First-principles data

[r2SCAN] ScVTa2O8 (space group P2): average V-site bond length (6 nearest neighbors) = 2.035 Å
[rev-vdW-DF2] AlVSe4 (space group P2/m): average V-site bond length (6 nearest neighbors) = 2.492 Å